Formula	Symmetry	System	Functional	Tensile surface stress averaged over directions [N/m]
ZrTiBi	I4/mmm	(001) surface, ending in Zr over Bi	r²SCAN	-2.8
botallackite (Cu2(OH)3Cl)	-	(20-1) surface plane, 2 O termination above H	r2SCAN+rVV10	0.6
Tm2Cu2In	P4/mbm	(201) surface plane, Cu termination above Tm	r²SCAN	0.8
YbHgSn	P63mc	(11-20) surface plane, YbHgSn termination above YbHgSn	r²SCAN	1.4
Dy2Au2In	P4/mbm	(100) surface plane, half a layer of In termination above Au	r²SCAN	1.8
NiPd2	I4/mmm	(101) surface plane, half a layer of Ni termination above Pd	r²SCAN	2.0
Sn4(C2O4)(PO4)2	P21/c	(010) surface plane, O (out of CO) termination above Sn, O (out of SnO), O, P, O, Sn (out of SnO), C (out of CO), 4 O, CO, Sn, SnO, O, O, P, P, O, O, SnO, Sn, CO and 4 O	r²SCAN	-0.1
BaPdSi3	I4mm	(100) surface plane, BaPdSi3 termination above BaPdSi3	r²SCAN	1.5